crystal  space group  theory  remark  total magnetic moment per formula unit [μB]
Ni3CoFe8  C2/m, #12  HSE12s  another spin order may be lower  31.08
Pd3Au4FeMn  P1, #1  DFT-r2SCAN  another spin order may be lower  8.17
D022 Pd3V  -  DFT-r2SCAN  -  0.00
MnAlSi2  Cmcm  DFT-r2SCAN  the magnetic order is undecided  2.61
NiFeH4  Cmmm, #65  DFT-PBEsol  another spin order may be lower  2.31
ZrMgN2  I4_1/amd, #141  DFT-PBEsol  -  0.00
TiSi3O8  P2  DFT-HSE06  -  0.00
CrZr4CN4  Imm2, #44  N12  another spin order may be lower  1.96
CrSe3O8H  Pnma, #62  r²SCAN+U  -  0.00
NaBeAs  P-6m2  r²SCAN+rVV10  -  0.00
HfRhSr2O6  P2_1/c, #14  DFT-r2SCAN  -  1.0
CdHg2MgS4  I-42m, #121  r²SCAN+rVV10  -  0.00
Co19Pr5B6  P6/mmm, #191  DFT-r2SCAN  4f moments left out; the magnetic order is undecided  18.81
SnFeOs2  Fm-3m, #225  DFT-PBEsol  -  3.92
AlVO5B  P2_1/c, #14  r²SCAN+U  the magnetic order is undecided  0.00
Pt8Pd7Y4  P4/m, #83  DFT-r2SCAN  -  0.00